At the r²SCAN level, the Cu2HfS3 (110) surface [C2/m] (7.2 Å film) shows a surface ionization potential of 5.47 eV.

At the GGA-PBEsol level, the (100) surface of Pd5Ag4 [I4/mmm] (16.8 Å film) shows an E_vac − EF of 4.63 eV.

At the r2SCAN+rVV10 level, C10H6CuN4O4 [P2_1/c] shows a magnetization M of 0.04 μB/atom.

At the r2SCAN+U level, Ca3Cu2V3O12 [I4_1/acd] shows a magnetization of 0.049 T and a spin polarization at the Fermi level of -100 %.

According to r2SCAN with HSE06 band edges, Li on Ca's site in Ca4GeN4 [P21/c] (site 4e at 0.42 0.24 0.46, in the growth that favours it most) has a midgap formation energy of 1.40 eV.

According to GGA-PBEsol, Hf3Pt2 [P-3m1] has a mean atomic volume of 20.5 A^3/atom.

According to r²SCAN, SrLaRh2O6 [Imm2] has a distance between the nearest rhodium and oxygen atoms of 2.01 Å, a distance between the nearest lanthanum and oxygen atoms of 2.35 Å and a distance between the nearest strontium and oxygen atoms of 2.39 Å.

At the r²SCAN level, YBO3 [Cmcm] (at 300 K) shows a frequency at which the normalised accumulated lattice thermal conductivity for 100 nm crystallites reaches 50% of 96 cm^-1 and a frequency at which the normalised accumulated lattice thermal conductivity for 100 nm crystallites reaches 90% of 265 cm^-1.